At the r2SCAN level, Zr2MoGe2 (P4/mbm) shows a mean atomic volume of 17.9 Å3/atom.
At the LDA level, Ca2SnS4 (Pbam) shows a mean atomic volume of 21.7 Å3/atom.
According to r2SCAN, the (101) surface of YWC2 (Pnma) (ending in Y over C and Y) has a WF of 2.70 eV.
At the r2SCAN level, CaCuScSeS2 (Cmcm) shows a zz component of the Se electric-field-gradient tensor in its principal axis system of -4.18 ×10²¹ V/m², a quadrupole asymmetry parameter for selenium of 0.80, a zz component of the S electric-field-gradient tensor in its principal axis system of 3.09 ×10²¹ V/m², a quadrupole asymmetry parameter for sulfur of 0.42, a magnitude of CQ(S) of 5.18 MHz and a max. NQR freq. (S) of 2.67 MHz.